Computed values

We ran r2SCAN on AgAuZnAl (F-43m) and found that its electrons per atom (filled shells, Al 3p) is 3.0 and its band centre from the Fermi level (filled shells, Al 3p) is -4.27 eV. We ran r2SCAN on Ga3Fe4Ti2 (P-3m1) and found that its electrons per atom (filled shells, Ga 4p) is 2.6 and its band centre from the Fermi level (filled shells, Ga 4p) is -3.55 eV.